r2SCAN+rVV10 gives Br3 Nb1 Te1 (P2/c) a volume of 29.8 Å^3/atom. r²SCAN predicts that Ac2 N1 Ni1 (Cmcm) has a volume of 23.0 Å^3/atom. HSE gives Hf3 N2 O3 (R-3m) a volume of 11.5 Å^3/atom. r²SCAN gives Bi1 Hf1 P1 Zr1 (P-6m2) a volume of 21.6 Å^3/atom. r2SCAN+rVV10 predicts that La2 Se4 Sr1 (I-42d) has a volume of 27.1 Å^3/atom. GGA-PBEsol predicts that C3 La2 Mo2 (C2/m) (+1.5% equibiaxial strain in (100)) has a volume of 16.3 Å^3/atom. PET-MAD-S 1.6 (machine-learned potential) predicts that Ir2 Sb2 Sc1 Ta1 (Pmn2_1) has a volume of 20.4 Å^3/atom. r²SCAN predicts that Nb2 Os1 Tc1 (Fm-3m) has a volume of 16.0 Å^3/atom. r²SCAN predicts that Na1 Rh2 Sc1 (Fm-3m) has a volume of 16.1 Å^3/atom. PET-OMAD-S (machine-learned potential) predicts that Mg2Sc2Pd (I4/mmm) has a volume of 20.7 Å^3/atom. r²SCAN predicts that I2 Pt1 (Im-3m) has a volume of 37.9 Å^3/atom. r²SCAN predicts that O1 S8 W3 (Cmmm) (under 6 GPa) has a volume of 24.7 Å^3/atom. SevenNet-l3i5 (machine-learned potential) gives Au2 Ni3 Pd1 Ta2 (I2_12_12_1) a volume of 14.6 Å^3/atom. r²SCAN gives Ge1 Sc3 Se2 (Immm) a volume of 20.7 Å^3/atom. r2SCAN+rVV10 gives Cu1 La1 Se1 Sr1 Te2 (Cmcm) a volume of 29.2 Å^3/atom. GGA-PBEsol gives Mg1 Rh3 Zr2 (P4/mmm) a volume of 16.6 Å^3/atom. MACE-MPA-0 (machine-learned potential) predicts that Au1 Rb1 Se1 Te2 (C2/c) has a volume of 37.2 Å^3/atom. r²SCAN gives Ba2 Cu3 O2 Se2 (I4/mmm) a volume of 18.4 Å^3/atom. MACE-MPA-0 (machine-learned potential) predicts that Ti6C (P-31m) has a volume of 15.5 Å^3/atom. MS2 predicts that Sc2NO (R-3m) has a volume of 11.3 Å^3/atom. r2SCAN+rVV10 predicts that Be1 Mn2 O3 (Imm2) (remark: not the ground state) has a volume of 10.8 Å^3/atom. GGA-PBEsol gives Fe2 Pd4 S3 Se1 (Cm) a volume of 14.2 Å^3/atom. r²SCAN predicts that Ba1 Mg1 Mo1 O5 (P-1) has a volume of 15.5 Å^3/atom. r²SCAN predicts that B2 Ba1 O5 Sr1 (P2_1/c) has a volume of 14.7 Å^3/atom.